Calculated properties

## YHfFe₁₀ [#47]
r2SCAN results
states at Fermi level with spin-orbit coupling: 0.53 per eV per atom
cohesive energy with spin-orbit coupling: 4.68 eV/atom

## ordered SrAg₂Sb₁.₅As₀.₅ [#115]
r2SCAN+rVV10 results
states at Fermi level with spin-orbit coupling: 0.30 per eV per atom

## LaCoHf₂N₄ [#63]
r2SCAN results
states at Fermi level with spin-orbit coupling: 0.23 per eV per atom
cohesive energy with spin-orbit coupling: 6.47 eV/atom

## CsCuAm₂Se₄ [#63]
r2SCAN+rVV10 results
states at Fermi level with spin-orbit coupling: 0.86 per eV per atom

## Sr₂NiIn₂Sn₄ [#139]
r2SCAN results
states at Fermi level with spin-orbit coupling: 0.42 per eV per atom

## SrHfZn4 [P6/mmm]
r2SCAN results
states at Fermi level with spin-orbit coupling: 0.37 per eV per atom

## Ba₂RhIr₃Sb₄ [#115]
r2SCAN results
states at Fermi level with spin-orbit coupling: 0.51 per eV per atom

## Zr₂Ni₉Sb [#123]
r2SCAN results
states at Fermi level with spin-orbit coupling: 0.36 per eV per atom

## Y₂Hf₃Si₄ [#14]
r2SCAN results
states at Fermi level with spin-orbit coupling: 0.60 per eV per atom
cohesive energy with spin-orbit coupling: 5.87 eV/atom

## Nb4W3Mo4 [C2/m]
r2SCAN results
states at Fermi level with spin-orbit coupling: 0.45 per eV per atom

## Hf₂ZrCoIr₂Al₃ [#38]
r2SCAN results
states at Fermi level with spin-orbit coupling: 0.47 per eV per atom
cohesive energy with spin-orbit coupling: 5.93 eV/atom

## K₃SrAc₂O₆ [#12]
r2SCAN results
states at Fermi level with spin-orbit coupling: 0.41 per eV per atom